HSE06+SOC gives p-type carriers in TiLi4O4 (Cmcm, #63) a thermoelectric power at 600 K and a carrier density of 1e+18 cm⁻³ of 844 μV/K, a thermoelectric power at 600 K and a carrier density of 1e+19 cm⁻³ of 646 μV/K, a thermoelectric power at 600 K and a carrier density of 1e+20 cm⁻³ of 448 μV/K and a thermoelectric power at 600 K and a carrier density of 1e+21 cm⁻³ of 254 μV/K.

r2SCAN+SOC gives p-type carriers in Pt2PdSrO6 (Cmmm, #65) (remark: The undoped crystal's own electrons and holes change the coefficient by 10 μV/K or more up to 10¹⁸ per cm³ at 300 K, up to 10²⁰ at 600 K and up to 10²⁰ at 900 K, and the second set's often at heavier doping and lower temperature too. Those values hang on the gap, and on giving electrons and holes the same relaxation time. r2SCAN usually makes a gap too narrow. HSE06 gives these bands a gap of 1.67 eV) a thermoelectric power at 600 K and a carrier density of 1e+18 cm⁻³ of 60 μV/K, a thermoelectric power at 600 K and a carrier density of 1e+19 cm⁻³ of 229 μV/K, a thermoelectric power at 600 K and a carrier density of 1e+20 cm⁻³ of 368 μV/K and a thermoelectric power at 600 K and a carrier density of 1e+21 cm⁻³ of 184 μV/K.

HSE06+SOC gives p-type carriers in Y2Se3 (Fddd, #70) a thermoelectric power at 600 K and a carrier density of 1e+18 cm⁻³ of 579 μV/K, a thermoelectric power at 600 K and a carrier density of 1e+19 cm⁻³ of 382 μV/K, a thermoelectric power at 600 K and a carrier density of 1e+20 cm⁻³ of 194 μV/K and a thermoelectric power at 600 K and a carrier density of 1e+21 cm⁻³ of 56 μV/K.

r2SCAN+SOC gives conduction electrons in C8H10CdK2N2 (C2/c, #15) a thermoelectric power at 600 K and a carrier density of 1e+18 cm⁻³ of -729 μV/K, a thermoelectric power at 600 K and a carrier density of 1e+19 cm⁻³ of -531 μV/K, a thermoelectric power at 600 K and a carrier density of 1e+20 cm⁻³ of -333 μV/K and a thermoelectric power at 600 K and a carrier density of 1e+21 cm⁻³ of -136 μV/K.

HSE06+SOC gives p-type carriers in BiSe2 (C2/m, #12) a thermoelectric power at 600 K and a carrier density of 1e+18 cm⁻³ of 676 μV/K, a thermoelectric power at 600 K and a carrier density of 1e+19 cm⁻³ of 479 μV/K, a thermoelectric power at 600 K and a carrier density of 1e+20 cm⁻³ of 294 μV/K and a thermoelectric power at 600 K and a carrier density of 1e+21 cm⁻³ of 137 μV/K.

HSE06+SOC predicts that p-type carriers in Ag6CaF8 (R-3, #148) (remark: The holes are so heavy that they may hop rather than move in bands, which the calculation assumes) has a thermoelectric power at 600 K and a carrier density of 1e+18 cm⁻³ of 833 μV/K, a thermoelectric power at 600 K and a carrier density of 1e+19 cm⁻³ of 635 μV/K, a thermoelectric power at 600 K and a carrier density of 1e+20 cm⁻³ of 436 μV/K and a thermoelectric power at 600 K and a carrier density of 1e+21 cm⁻³ of 237 μV/K.

HSE06+SOC gives p-type carriers in WAlO4 (C2/m, #12) (remark: The holes are so heavy that they may hop rather than move in bands, which the calculation assumes) a thermoelectric power at 600 K and a carrier density of 1e+18 cm⁻³ of 836 μV/K, a thermoelectric power at 600 K and a carrier density of 1e+19 cm⁻³ of 637 μV/K, a thermoelectric power at 600 K and a carrier density of 1e+20 cm⁻³ of 439 μV/K and a thermoelectric power at 600 K and a carrier density of 1e+21 cm⁻³ of 236 μV/K.

r2SCAN+SOC gives conduction electrons in barite-type CsClO4 a thermoelectric power at 600 K and a carrier density of 1e+18 cm⁻³ of -506 μV/K, a thermoelectric power at 600 K and a carrier density of 1e+19 cm⁻³ of -311 μV/K and a thermoelectric power at 600 K and a carrier density of 1e+20 cm⁻³ of -134 μV/K.

r2SCAN+SOC predicts that holes in Cd2Sn2As3P (C2) (remark: The undoped crystal's own electrons and holes change the coefficient by 10 μV/K or more up to 10¹⁸ per cm³ at 300 K, up to 10¹⁹ at 600 K and up to 10¹⁹ at 900 K, and the second set's often at heavier doping and lower temperature too. Those values, of which some even have their sign reversed, hang on the gap, and on giving electrons and holes the same relaxation time. r2SCAN usually makes a gap too narrow. HSE06 gives these bands a gap of 0.50 eV) has a thermoelectric power at 600 K and a carrier density of 1e+18 cm⁻³ of -29 μV/K, a thermoelectric power at 600 K and a carrier density of 1e+19 cm⁻³ of 317 μV/K, a thermoelectric power at 600 K and a carrier density of 1e+20 cm⁻³ of 193 μV/K and a thermoelectric power at 600 K and a carrier density of 1e+21 cm⁻³ of 82 μV/K.

HSE06+SOC predicts that conduction electrons in BiTe2 (C2/m, #12) has a thermoelectric power at 600 K and a carrier density of 1e+18 cm⁻³ of -64 μV/K, a thermoelectric power at 600 K and a carrier density of 1e+19 cm⁻³ of -199 μV/K, a thermoelectric power at 600 K and a carrier density of 1e+20 cm⁻³ of -133 μV/K and a thermoelectric power at 600 K and a carrier density of 1e+21 cm⁻³ of -44 μV/K.

r2SCAN+SOC gives p-type carriers in SnCa3Te4 (P4/mmm, #123) (remark: The undoped crystal's own electrons and holes change the coefficient by 10 μV/K or more up to 10¹⁸ per cm³ at 900 K, and the second set's often at heavier doping and lower temperature too. Those values hang on the gap, and on giving electrons and holes the same relaxation time. r2SCAN usually makes a gap too narrow. HSE06 gives these bands a gap of 0.86 eV) a thermoelectric power at 600 K and a carrier density of 1e+18 cm⁻³ of 446 μV/K, a thermoelectric power at 600 K and a carrier density of 1e+19 cm⁻³ of 251 μV/K and a thermoelectric power at 600 K and a carrier density of 1e+20 cm⁻³ of 78 μV/K.

HSE06+SOC predicts that p-type carriers in AuLa3O6 (P2/m, #10) has a thermoelectric power at 600 K and a carrier density of 1e+18 cm⁻³ of 745 μV/K, a thermoelectric power at 600 K and a carrier density of 1e+19 cm⁻³ of 546 μV/K, a thermoelectric power at 600 K and a carrier density of 1e+20 cm⁻³ of 349 μV/K and a thermoelectric power at 600 K and a carrier density of 1e+21 cm⁻³ of 156 μV/K.